DFT results

Ba₂N₃V (No. 64), conduction-band electrons
functional: r2SCAN + spin-orbit coupling
Seebeck coefficient at 900 K and a carrier concentration of 1e+18 cm⁻³: -674 μV K⁻¹
Seebeck coefficient at 900 K and a carrier concentration of 1e+19 cm⁻³: -476 μV K⁻¹
Seebeck coefficient at 900 K and a carrier concentration of 1e+20 cm⁻³: -283 μV K⁻¹
Seebeck coefficient at 900 K and a carrier concentration of 1e+21 cm⁻³: -121 μV K⁻¹